First-principles data

DFT (r2SCAN) run on Ba2Mg3AlSn4 (P-4m2) finished: N(EF) with SOC = 0.19 per eV per atom
DFT (PBEsol) run on scandium sesquitelluride (R-3) finished: bulk modulus B0 = 38 GPa
DFT (r2SCAN) run on Al2Mn6MoTi3(10-11) slab (P3m1) finished: specific surface energy = 2.21 J/m2
DFT (r2SCAN) run on Bi2Ca4O (I4/mmm) finished: calculated minimum direct band gap = 1.48 eV
DFT (r2SCAN) run on MgZnAl4O8 (R-3m) finished: formation energy = -3.08 eV/atom
DFT (r2SCAN) run on InCu3Ni2 (P6/mmm) finished: position of the reflectivity dip = 610 nm, reflectivity at the dip = 51 %
DFT (r2SCAN) run on Pd3S (Cmcm), dilute Ni solute (remark: it replaces Pd; with a chemical potential of -0.06 eV for the replaced atom) finished: solution energy E_sol (elemental solute reference) = 0.17 eV
DFT (r2SCAN) run on Sn2AlY (P4/mmm) finished: bandwidth of hyperbolic dispersion = 0.00 eV, mean imaginary part of the interband dielectric function from 800 to 2500 nm = 52
r²SCAN+rVV10 run on K2CeUS4 (P2/m) finished: 5f-projected electron count per U site in the occupied bands = 3.1, centroid of the occupied U 5f PDOS (EF = 0) = -0.60 eV, 3p-projected electron count per S site in the occupied bands = 4.8, centroid of the occupied S 3p PDOS (EF = 0) = -3.78 eV
DFT (r2SCAN) run on AuPt2Ru (R-3m) finished: 4d-projected electron count per Ru site in the occupied bands = 7.1, centroid of the occupied Ru 4d PDOS (EF = 0) = -2.94 eV, 5d-projected electron count per Pt site in the occupied bands = 8.9, centroid of the occupied Pt 5d PDOS (EF = 0) = -3.61 eV, 5d-projected electron count per Au site in the occupied bands = 9.7, centroid of the occupied Au 5d PDOS (EF = 0) = -4.42 eV
PBEsol+SOC run on InAl2Co6Hf3 (Immm) finished: average DOS within approximately ±0.4 eV of the Fermi level = 0.582 states/eV per atom, maximum local spin moment = 0.586 μB, max. abs. orbital moment on a single atom = 0.030 μB
PBEsol+D3(BJ) run on SnAg2MgSe4 (I-42m), under biaxial strain of -0.75% in the (110) plane finished: calculated bandgap = 0.00 eV
DFT (r2SCAN) run on InCu4P10 (R3m) finished: main component Vzz of the EFG tensor at In = -5.37 ×10²¹ V/m², indium electric field gradient (EFG) asymmetry parameter = 0.00, magnitude of the In quadrupole coupling constant = 100 MHz, highest-frequency In NQR line = 16.7 MHz
DFT (r2SCAN) run on Au4Ca2Ba3 (C2/m) finished: 5p-projected electron count per Ba site in the occupied bands = 6.0, centroid of the occupied Ba 5p PDOS (EF = 0) = -14.35 eV, 5d-projected electron count per Au site in the occupied bands = 9.8, centroid of the occupied Au 5d PDOS (EF = 0) = -4.71 eV
r²SCAN+rVV10 with HSE06 band edges run on Fm-3m Ca(110) on F-43m AlP(110) (remark: this method failed a lab check: a barrier's change between two metals on one substrate) finished: n-SBH = 0.419 eV, p-SBH = 1.85 eV
DFT (r2SCAN) run on PdBi2CaO6 (R3) finished: 6s-projected electron count per Bi site in the occupied bands = 1.8, occupied Bi 6s band center relative to the valence band maximum = -8.92 eV, 6p-projected electron count per Bi site in the occupied bands = 1.4, occupied Bi 6p band center relative to the valence band maximum = -3.70 eV, 4d-projected electron count per Pd site in the occupied bands = 7.8, occupied Pd 4d band center relative to the valence band maximum = -4.01 eV